DFT results

monoclinic LiCm2IrO6 (P21/c) / r2SCAN / M_tot 12 μB per formula unit / J_s 1.18 T / DOS spin polarization at E_F 100 %
NaCu2CmF8 (I422) / r2SCAN / M_tot 5 μB per formula unit / J_s 0.38 T